Simulation summary

## tetragonal Ba1 La4 [I4/mmm, no. 139]
r2SCAN meta-GGA results
Drude plasma energy ħΩ_p: 2.40 eV
r.m.s. Fermi speed: 2.89 ×10⁵ m/s
ρλ: 27.2 ×10⁻¹⁶ Ω m²
lowest plasma frequency ω$_{p}$: 0.99 eV
maximum plasma energy ħω_p: 2.86 eV
ρλ product along the best axis: 19.8 ×10⁻¹⁶ Ω m²

## tetragonal F7 Rb3 Ti1 [P4/mbm, no. 127], CB electrons
HSE06+SOC results
remark: The electrons are so heavy that they may hop rather than move in bands, which the calculation assumes
thermoelectric power at 900 K and a carrier density of 1e+18 cm⁻³: -890 uV/K
thermoelectric power at 900 K and a carrier density of 1e+19 cm⁻³: -692 uV/K
thermoelectric power at 900 K and a carrier density of 1e+20 cm⁻³: -493 uV/K
thermoelectric power at 900 K and a carrier density of 1e+21 cm⁻³: -293 uV/K

## Sr6SbAs2P [P21/c]
r²SCAN+rVV10 shifted to the HSE06 gap results
calculated onset–gap separation (E$_{onset}$ − E$_{gap}$): 0.15 eV
threshold energy for direct absorption of 10 per micrometer: 2.13 eV
direct absorption coefficient at 589 nm: 7.8 per μm
theoretical maximum power conversion efficiency of a 0.5 μm thick solar cell from direct absorption: 27.4 %

## cubic Cr2 Ga1 Te4 [Fd$\bar{3}$m, no. 227]
r²SCAN+rVV10 results
Bader volume averaged over Ga sites: 19.9 Å³
Bader volume averaged over Cr sites: 12.6 Å³
Bader volume averaged over Te sites: 36.0 Å³